r2SCAN run on CsKTl2Se4 (space group No. 97) finished: effective mass of electrons = 0.38 m_0
PBEsol run on post-aragonite SrCO3 (remark: doubtful) finished: effective mass of electrons = 2.31 m_0
r2SCAN+rVV10 run on C32H32CuN2O10 (space group No. 2) finished: effective mass of electrons = 2.30 m_0
r2SCAN+U run on BaNi3FeO8 (space group C2/m) finished: effective mass of electrons = 2.20 m_0
r2SCAN+rVV10 run on VS2Br2 (space group C2/m) finished: effective mass of electrons = 5.30 m_0
r2SCAN+U+rVV10 run on Fe2NbBr8 (space group C2/m) finished: effective mass of electrons = 4.10 m_0
r2SCAN run on Au2TiF6 (space group No. 162) (remark: doubtful) finished: effective mass of electrons = 0.82 m_0
r2SCAN+rVV10 run on RbK2NpS4 (space group No. 10) finished: effective mass of electrons = 9.20 m_0
r2SCAN run on TlIrF6 (space group No. 148) finished: effective mass of electrons = 3.70 m_0
r2SCAN+rVV10 run on C20H16Cl2O4 (space group No. 2) finished: effective mass of electrons = 6.00 m_0
HSE06 run on CdHg2S3 (space group No. 9) finished: effective mass of electrons = 0.09 m_0
r2SCAN run on ErAcNpO6 (space group No. 163) finished: effective mass of electrons = 32.00 m_0
r2SCAN run on Sc5YN6 (space group No. 47) (remark: doubtful) finished: effective mass of electrons = 0.23 m_0
r2SCAN run on AgBiCdF6 (space group No. 174) finished: effective mass of electrons = 1.10 m_0
r2SCAN+rVV10 run on C24H28LiN8PrS4 (space group No. 82) finished: effective mass of electrons = 4.40 m_0
r2SCAN run on CaGa2O4 (space group No. 227) finished: effective mass of electrons = 0.32 m_0
r2SCAN run on Pr2(C2O4)(HPO3)2·4H2O (space group No. 2) finished: effective mass of electrons = 21.00 m_0
r2SCAN+SOC run on ZrPt2Se5Te (space group No. 8) (remark: doubtful) finished: effective mass of electrons = 1.34 m_0
r2SCAN run on Rb3Ag2MgF9 (space group No. 164) finished: effective mass of electrons = 2.50 m_0
r2SCAN+rVV10 run on Tl2NpTe3 (space group C2/m) finished: effective mass of electrons = 8.70 m_0
r2SCAN run on elpasolite K2NaAlF6 finished: effective mass of electrons = 0.53 m_0
r2SCAN run on K3PrTb2O6 (space group No. 12) finished: effective mass of electrons = 0.72 m_0
mBJ run on CsGaTe2 (space group No. 40) finished: effective mass of electrons = 1.01 m_0
r2SCAN+rVV10 run on K2NaTlP2 (space group No. 72) finished: effective mass of electrons = 0.97 m_0